First-principles data

trigonal CsGeSbCl6 [P312]
functional: MACE-MPA-0 (machine-learned potential)
unit-cell volume (Z = 1): 347.6 Å³

rhombohedral NbTaLiNaO6 [R3]
functional: MACE-MPA-0+D3(BJ) (machine-learned potential)
unit-cell volume (hexagonal axes, 30 atoms): 344.5 Å³

orthorhombic Al6Ni5Ru [Cmmm]
functional: r2SCAN meta-GGA
unit-cell volume: 288.1 Å³
number of atoms in the cell: 24

orthorhombic Ni2Ba3F10 [Amm2]
functional: r2SCAN meta-GGA
unit-cell volume (Z = 2): 476.1 Å³

Li2TeO4 [P4122]
functional: r2SCAN meta-GGA
unit-cell volume (28 atoms): 302.7 Å³
volume per atom: 10.81 Å³

InAu2Sb [R-3m]
functional: DFT (PBEsol)
unit-cell volume (hexagonal axes, 12 atoms): 267.0 Å³

orthorhombic PdY4Ge8 [Pmm2]
functional: r2SCAN meta-GGA
unit-cell volume (13 atoms): 270.8 Å³
volume per atom: 20.83 Å³

IrCu11 [C2/m]
functional: optPBE-vdW
unit-cell volume (24 atoms): 298.2 Å³
volume per atom: 12.42 Å³

monoclinic TiMgO3 [C2/m]
functional: MACE-MPA-0+D3(BJ) (machine-learned potential)
unit-cell volume: 211.7 Å³
number of atoms in the cell: 20

hexagonal Ga3Pd2U [P6/mmm]
functional: r2SCAN meta-GGA
unit-cell volume: 105.7 Å³
number of atoms in the cell: 6

ScNiSi2 [Cmcm]
functional: r2SCAN+rVV10
unit-cell volume (16 atoms): 233.9 Å³

hexagonal In3Tl3Au2Ni [P-62m]
functional: DFT (PBEsol)
unit-cell volume: 194.8 Å³
number of atoms in the cell: 9
volume per atom: 21.65 Å³